Simulation summary

A Zn atom occupying a Sb lattice site (Zn(Sb)) in antimonselite (antimony(III) selenide) (4c site (0.03, 0.25, 0.17), most favorable growth conditions for this defect) was studied in r²SCAN+rVV10 with HSE06 band edges, where its formation energy with the Fermi level at midgap equals 0.63 eV.